Computed values

[hybrid DFT (HSE06)] YPt2GaGe (space group P4/nmm, #129): computed E_gap = 0.0 eV
[r²SCAN+rVV10] YInTeS (space group R3m, #160): average Bader charge of Y = 1.94 e, average Bader charge of In = 0.56 e, average Bader charge of Te = -1.14 e, average Bader charge of S = -1.36 e